Calculated properties

[DFT-r2SCAN] beta-YPS (Y2Si2O7) (C2/m): vibrational entropy at 50 K = 10 J/(mol K), vibrational entropy at 100 K = 42 J/(mol K), vibrational entropy at 200 K = 117 J/(mol K), vibrational entropy at 298 K = 183 J/(mol K), vibrational entropy at 600 K = 336 J/(mol K), vibrational entropy at 1000 K = 464 J/(mol K)
[DFT-r2SCAN] ordered Ba0.5Sr0.5F2 (P4/mmm): vibrational entropy at 50 K = 6.9 J/(mol K), vibrational entropy at 100 K = 26.1 J/(mol K), vibrational entropy at 200 K = 62.7 J/(mol K), vibrational entropy at 298 K = 89.1 J/(mol K), vibrational entropy at 600 K = 138.9 J/(mol K), vibrational entropy at 1000 K = 176.7 J/(mol K)
[DFT-r2SCAN] ZrSn3O8 (Immm): isotropically averaged linear thermal expansion coefficient (TEC) at room temperature = 3.135 ×10⁻⁶ K⁻¹, thermodynamic Grüneisen parameter γth at room temperature = 0.766, heat capacity at room temperature under constant pressure = 225.0 J/(mol K), entropy at 298.15 K = 213.0 J/(mol K)
[PBEsol+DMFT] Ti5Co3Al2 (P4/mmm), (110) surface, 8.1 Å film: Sommerfeld coefficient γ = 48.63 mJ/(mol K²)
[PBEsol+DMFT] Ni5Au4 (I4/mmm): Sommerfeld coefficient γ = 100.44 mJ/(mol K²)
[r2SCAN, harmonic, at constant volume] In2SnO5 (I41/amd): harmonic heat capacity at 298 K by r2SCAN = 156.8 J/(mol K)
[PBEsol+DMFT] RhPt4Au4 (I4/mmm): Sommerfeld coefficient γ = 27.441 mJ/(mol K²)
[PBEsol+DMFT] GdCr4C4 (I4/m): Sommerfeld coefficient γ = 25.578 mJ/(mol K²)
[PET-OMAD-S (machine-learned potential)] wurtzite boron monophosphide (BP): isotropically averaged linear thermal expansion coefficient (TEC) at room temperature = 2.340 ×10⁻⁶ K⁻¹, thermodynamic Grüneisen parameter γth at room temperature = 0.528, heat capacity at room temperature under constant pressure = 30.22 J/(mol K), entropy at 298.15 K = 21.68 J/(mol K); vs experiment: BP (cubic, F-43m): heat capacity 29.6 J/(mol K), standard entropy 6.4 cal/(mol K) (298 K); BP (zincblende, F-43m): linear thermal expansion coefficient 3.65 10⁻⁶/K
[DFT-r2SCAN] BaPt2Ge (Pmmn): convex hull distance ΔE_hull = 70 meV per atom, E_coh per atom = 5.11 eV/atom, N(EF) = 0.35 per eV per atom, band-structure Sommerfeld coefficient γ_band = 3.24 mJ/(mol K²), density = 10.48 g cm⁻³, SOC-corrected formation energy = -0.760 eV/atom
[DFT-r2SCAN] LiAl(CN2)2 (Pbcn): vibrational entropy at 50 K = 2.4 J/(mol K), vibrational entropy at 100 K = 16.8 J/(mol K), vibrational entropy at 200 K = 61.6 J/(mol K), vibrational entropy at 298 K = 104.8 J/(mol K), vibrational entropy at 600 K = 206.4 J/(mol K), vibrational entropy at 1000 K = 294.4 J/(mol K)
[r2SCAN+rVV10] Y6InSe5 (C2/m): convex hull distance ΔE_hull = 4 meV per atom, E_coh per atom = 5.33 eV/atom, N(EF) = 0.38 per eV per atom, band-structure Sommerfeld coefficient γ_band = 10.7 mJ/(mol K²), density = 5.84 g cm⁻³
[PBEsol+DMFT] Co2NiAl3 (P4/mmm): Sommerfeld coefficient γ = 12.468 mJ/(mol K²)
[DFT-r2SCAN] Ba2Mg6Ag3 (P-62m): convex hull distance ΔE_hull = 87 meV per atom, E_coh per atom = 2.19 eV/atom, N(EF) = 0.62 per eV per atom, band-structure Sommerfeld coefficient γ_band = 15.9 mJ/(mol K²), density = 4.03 g cm⁻³
[PBEsol+DMFT] VCrMnGe (F-43m), uniaxial strain ∥ [110]: -3.6%, transverse dimensions constant: Sommerfeld coefficient γ = 16.612 mJ/(mol K²)
[DFT-r2SCAN] Ta6GaAl (R-3): convex hull distance ΔE_hull = 85 meV per atom, E_coh per atom = 6.92 eV/atom, N(EF) = 1.02 per eV per atom, band-structure Sommerfeld coefficient γ_band = 19.20 mJ/(mol K²), density = 14.21 g cm⁻³, SOC-corrected formation energy = -0.151 eV/atom
[PBEsol+DMFT] SiRu2O6 (P-31m): Sommerfeld coefficient γ = 30.168 mJ/(mol K²)
[DFT-r2SCAN] Ca2Bi2O2S3 (C2/m): vibrational entropy at 50 K = 34.2 J/(mol K), vibrational entropy at 100 K = 97.2 J/(mol K), vibrational entropy at 200 K = 205.2 J/(mol K), vibrational entropy at 298 K = 282.6 J/(mol K), vibrational entropy at 600 K = 430.2 J/(mol K), vibrational entropy at 1000 K = 543.6 J/(mol K)
[r2SCAN+rVV10] CaHI (P4/nmm): constant-volume heat capacity at 50 K = 22.8 J/(mol K), constant-volume heat capacity at 100 K = 38.1 J/(mol K), constant-volume heat capacity at 200 K = 48.0 J/(mol K), constant-volume heat capacity at 298 K = 54.6 J/(mol K), constant-volume heat capacity at 600 K = 66.6 J/(mol K), constant-volume heat capacity at 1000 K = 71.4 J/(mol K)
[PBEsol+DMFT] IrRhNi2 (I-4m2), (100) surface, 7.2 Å film: Sommerfeld coefficient γ = 26.624 mJ/(mol K²)
[DFT-r2SCAN] PdPtSb (P4/nmm): convex hull distance ΔE_hull = 99 meV per atom, E_coh per atom = 4.42 eV/atom, N(EF) = 0.69 per eV per atom, band-structure Sommerfeld coefficient γ_band = 4.86 mJ/(mol K²), density = 12.86 g cm⁻³, SOC-corrected formation energy = -0.287 eV/atom
[DFT-r2SCAN] SrAu2In (R-3m): convex hull distance ΔE_hull = 65 meV per atom, E_coh per atom = 3.39 eV/atom, N(EF) = 0.42 per eV per atom, band-structure Sommerfeld coefficient γ_band = 4.00 mJ/(mol K²), density = 9.76 g cm⁻³, SOC-corrected formation energy = -0.633 eV/atom
[PBEsol+DMFT] tetragonal iron hemiboride (Fe2B): Sommerfeld coefficient γ = 43.95 mJ/(mol K²); vs experiment: Sommerfeld coefficient 10.641 mJ/(mol K²)
[DFT-PBEsol] Sc6BCSn2 (Fm-3m): isotropically averaged linear thermal expansion coefficient (TEC) at room temperature = 8.426 ×10⁻⁶ K⁻¹, thermodynamic Grüneisen parameter γth at room temperature = 1.297, heat capacity at room temperature under constant pressure = 220.0 J/(mol K), entropy at 298.15 K = 264.8 J/(mol K)